DFT results

Sc2CoZnC in P4/mmm | r²SCAN | unscreened Drude plasma energy 3.26 eV | minimum unscreened plasma energy over polarizations 3.10 eV | lowest plasmon energy 14.72 eV | fraction of incident sunlight absorbed by an opaque specimen 49 % | light transmittance τ_v of a 10 nm layer 29 % | width of the hyperbolic frequency range 0.00 eV
Ca2LaNi in Amm2 | r²SCAN | unscreened Drude plasma energy 3.16 eV | minimum unscreened plasma energy over polarizations 2.15 eV | lowest plasmon energy 9.98 eV | negative of the ratio of the real to the imaginary part of the permittivity at 633 nm 0.42 | fraction of incident sunlight absorbed by an opaque specimen 40 % | light transmittance τ_v of a 10 nm layer 37 %